Simulation summary

Q: What does r2SCAN+rVV10 with HSE06 band edges give for the GeSb2Te4(0001)/InF3(01-12) heterojunction?
A: The valence band offset (GeSb2Te4 relative to InF3) is 5.77 eV.

Q: What does DFT-PBEsol give for Si3GeSn2 (space group I-4m2)?
A: The single-crystal elastic constant C33 is 109.1 GPa, the single-crystal elastic constant C44 is 52.27 GPa, the VRH Poisson's ratio is 0.237, the theoretical Vickers hardness (Hv, empirical model) is 6.446 GPa, the polycrystalline longitudinal sound velocity is 5.322 km s⁻¹ and the vt (polycrystal) is 3.123 km s⁻¹.

Q: What does DFT-PBEsol give for InAlRaTe4 (space group #23) (+2.4% strain along [100], no Poisson relaxation)?
A: The computed Eg^dir is 1.359 eV.

Q: What does DFT-r2SCAN give for the (010) facet of ZnNa2S2 (space group #72) (Na-terminated, with S beneath)?
A: The displacement of surface sodium atoms away from the middle of the slab is -0.11 Å.

Q: What does r2SCAN+D4 give for AgBaIBr2 (space group #12)?
A: The computed energy gap is 3.2 eV.

Task: estimate the DFT-r2SCAN result for Ga2Au2Cu5 (space group #2).
Answer: mean Bader basin volume V_Bader of Cu 12.2 Å3, mean Bader basin volume V_Bader of Au 19.9 Å3 and mean Bader basin volume V_Bader of Ga 12.9 Å3

Q: What does HSE06 + SOC give for conduction-band electrons in LiMnO4·3H2O (space group #186) (remark: The electrons are so heavy that they may hop rather than move in bands, which the calculation assumes)?
A: The thermoelectric power at 600 K and a carrier density of 1e+18 cm⁻³ is -896 μV K⁻¹, the thermoelectric power at 600 K and a carrier density of 1e+19 cm⁻³ is -697 μV K⁻¹, the thermoelectric power at 600 K and a carrier density of 1e+20 cm⁻³ is -499 μV K⁻¹ and the thermoelectric power at 600 K and a carrier density of 1e+21 cm⁻³ is -300 μV K⁻¹.

Task: estimate the vdW-DF-cx result for Sn3Lu5 (space group #193).
Answer: formation energy -0.7 eV/atom

Q: What does PBEsol+DMFT at 600 K, paramagnetic give for MoNbBa2O6 (space group #141) (double counting: following, bands: pbesol, kelvin: 600)?
A: The DMFT spectral gap in the paramagnetic state is 0.6 eV, the largest persistent on-site moment along one axis in the paramagnetic DMFT solution is 2.50 μ_B and the maximum DMFT instantaneous local moment √⟨m_z²⟩ is 2.74 μ_B.

Q: What does DFT-HSE06 give for Mg5ZnS2Te4 (space group P3m1) (+1.2% biaxial strain in the (0001) plane)?
A: The lowest Γ-point phonon frequency excluding acoustic modes (imaginary reported as negative) is 25.50 cm⁻¹.

Q: What does DFT-r2SCAN give for BiAu6Ag5 (space group #71)?
A: The real dielectric function ε1(633 nm) is -17 and the imaginary part of the dielectric function at 633 nm is 13.

Task: estimate the DFT-r2SCAN result for Pt2GdSi (space group #62).
Answer: net magnetic moment μ 1.8 μ_B/atom

Q: What does r2SCAN+rVV10 give for Cu4O4TeS (space group #123)?
A: The cell volume per atom is 13 Å3/atom.

Q: What does DFT-HSE06 give for Hf 4f7/2 core-level photoemission in TiHf3O8 (space group #121)?
A: The binding energy relative to the valence band maximum is 13.64 eV.

Q: What does DFT-r2SCAN give for La2Ni3Si6 (space group Cmmm)?
A: The unscreened plasma frequency is 3.88 eV, the vF,rms is 6.10 ×10⁵ m/s, the ρ·λ is 21.9 ×10⁻¹⁶ Ω m², the minimum plasma energy ħω_p is 2.01 eV, the maximum plasma frequency is 4.54 eV and the figure of merit ρλ along the optimal transport axis is 15.6 ×10⁻¹⁶ Ω m².

Q: What does r2SCAN+rVV10 shifted to the HSE06 gap give for C6H9ClN4O5 (space group #2)?
A: The long-wavelength limit of the optical refractive index n∞ is 1.71, the optical dielectric constant is 2.93, the index of refraction at 589 nm is 1.74, the birefringence Δn at long wavelengths is 0.304, the birefringence at 589 nm is 0.334 and the Abbe number is 32.

Q: What does r2SCAN shifted to the HSE06 gap give for Ce2La2O5Se2 (space group #139)?
A: The computed absorption threshold measured from the band-gap energy is 0.16 eV and the photovoltaic efficiency limit of a 0.5 μm film from direct optical transitions is 24.2 %.

Task: estimate the DFT-r2SCAN result for Al2CaSiO6 (space group #9) (T/K = 300).
Answer: frequency at 50% cumulative lattice thermal conductivity for 100 nm grains 112 cm⁻¹ and frequency at 90% cumulative lattice thermal conductivity for 100 nm grains 324 cm⁻¹

Q: What does r2SCAN with HSE06 band edges give for an Ag vacancy in AgNO3 (space group #161) (in equilibrium with the host's decomposition products) (remark: further charges may be stable)?
A: The ΔHf (EF = E_VBM + Eg/2) is 0.25 eV.

Q: What does r2SCAN+U+rVV10 give for CaCo4Te4O12Cl2 (space group #15)?
A: The formation energy is -1.4 eV/atom.

Task: estimate the r2SCAN + SOC result for SnCa2BaBr8 (space group #10).
Answer: bandgap (r2SCAN, SOC included) 3.35 eV

Q: What does DFT-HSE06 give for Cd substituting for Sc in LaScTl2Se4 (space group P2/m) (1 in 4)?
A: The substitution energy E_sub is 4.1 eV.

Q: What does DFT-PBEsol give for Mg2Na2PAs (space group #99)?
A: The lowest Γ-point phonon frequency excluding acoustic modes (imaginary reported as negative) is 81.95 cm⁻¹.

Task: estimate the r2SCAN+rVV10 with HSE06 band edges result for H at an interstitial site in ZnCdMg2Se4 (space group #121).
Answer: (−/+) charge transition level above the VBM 1.75 eV and (−/+) charge transition level below the CBM 0.97 eV